Calculated properties

Calculations on tetragonal BiCu₂O₄ (I4₁/a, tetragonal) with r²SCAN yield an incompressibility of 157 GPa. Calculations on triclinic TiTaSbO₆ (P1̄, triclinic) with r²SCAN+U yield an incompressibility of 121 GPa. With r²SCAN, we obtain for tetragonal TaW₂Mo₃ (P4/mmm, tetragonal) an incompressibility of 278 GPa. With r²SCAN+rVV10, we obtain for vacancy-ordered double perovskite cesium hexabromoplatinate an incompressibility of 16 GPa. Calculations on cubic PtInSi (F4̄3m, cubic) with SG4 yield an incompressibility of 132 GPa. With PET-OMat-S (machine-learned potential), we obtain for rhombohedral NiFe₂TiO₆ (R3, rhombohedral) an incompressibility of 182 GPa. With r²SCAN, we obtain for tetragonal LaIrSiN (P4/nmm, tetragonal) an incompressibility of 175 GPa. Calculations on orthorhombic Ru₇IrO₁₆ (Immm, orthorhombic) with r²SCAN yield an incompressibility of 265 GPa. With SOGGA11, we obtain for K2NaAuO (P4/mmm) an incompressibility of 15 GPa. Calculations on orthorhombic Ba₄As₂O (Cmce, orthorhombic) with r²SCAN+rVV10 yield an incompressibility of 43 GPa. With r²SCAN, we obtain for monoclinic MnFeAs₄ (P2/m, monoclinic) an incompressibility of 101 GPa. With HSE, we obtain for orthorhombic La₂PdCu (Amm2, orthorhombic) an incompressibility of 54 GPa.